Task: estimate the a learned potential, harmonic, at constant volume, on a structure that the potential relaxed and DFT didn't result for CaPt3As (P4/nmm) (element: Pt).
Answer: MLIP harmonic CV(298 K) 119.0 J/(mol K)